First-principles data

Ag2Cr3TaS8 (P2221) by DFT-r2SCAN => elastic stiffness constant C44 35.1 GPa, elastic stiffness constant C55 19.4 GPa, elastic stiffness constant C66 29.7 GPa